First-principles data

| Compound | Space group | System | Functional | Remark | Result |
|---|---|---|---|---|---|
| hexagonal Cu$_{3}$Sn intermetallic | P6$_{3}$/mmc | dilute Ge dopant | DFT (r2SCAN) | it replaces Sn; with a chemical potential of 0.0 eV for the replaced atom | dissolution energy from the elemental solute 0.13 eV |
| trigonal titanium oxide Ti$_{6}$O | P$\bar{3}$1c | dilute magnesium on the titanium site | DFT (r2SCAN) | with a chemical potential of -0.03 eV for the replaced atom | dissolution energy from the elemental solute 0.93 eV |
| AlB2-type TiB$_{2}$ | P6/mmm | dilute yttrium on the titanium site | DFT (r2SCAN) | with a chemical potential of -3.35 eV for the replaced atom | dissolution energy from the elemental solute -0.46 eV |
| type-I clathrate Ba$_{4}$Si$_{23}$ | - | dilute boron on the silicon site | DFT (r2SCAN) | with a chemical potential of 0.0 eV for the replaced atom | dissolution energy from the elemental solute -0.08 eV |
| tetragonal yttrium nickel arsenide YNi$_{4}$As$_{2}$ | P4$_{2}$/mnm | dilute Nb dopant | DFT (r2SCAN) | it replaces Y; with a chemical potential of -2.67 eV for the replaced atom | dissolution energy from the elemental solute -0.42 eV |
| cubic zirconium zinc nitride Zr$_{3}$Zn$_{3}$N | Fd$\bar{3}$m | dilute Al dopant | DFT (r2SCAN) | it replaces Zn; with a chemical potential of -0.44 eV for the replaced atom | dissolution energy from the elemental solute -0.87 eV |
| face-centered cubic Rh | - | dilute Sn dopant | DFT (r2SCAN) | it replaces Rh | dissolution energy from the elemental solute -0.73 eV; E$_{sol}$ at the solubility limit 0.42 eV; volume difference relative to the pure host 5.4 Å³ per solute atom; binding energy E$_{b}$ of the most strongly bound adjacent solute–vacancy pair 0.20 eV |
| HfTi3N4 | Pm-3m | dilute B solute on N's site | DFT (r2SCAN) | with a chemical potential of -2.92 eV for the replaced atom | dissolution energy from the elemental solute -0.81 eV |
| Yb5Pb3 | P63/mcm | dilute Si solute | DFT (r2SCAN) | it replaces Pb; with a chemical potential of -0.84 eV for the replaced atom | dissolution energy from the elemental solute -0.50 eV |
| fct CoPt | - | dilute Pd dopant | DFT (r2SCAN) | it replaces Co; with a chemical potential of -0.1 eV for the replaced atom | dissolution energy from the elemental solute 0.08 eV |
| cubic ScPd$_{2}$Ga intermetallic | Fm$\bar{3}$m | dilute Al dopant | DFT (r2SCAN) | it replaces Ga; with a chemical potential of -0.79 eV for the replaced atom | dissolution energy from the elemental solute -1.14 eV |
| ZrPdCuSi2 | I-4m2 | dilute Ta solute | DFT (r2SCAN) | it replaces Zr; with a chemical potential of -2.37 eV for the replaced atom | dissolution energy from the elemental solute -0.17 eV |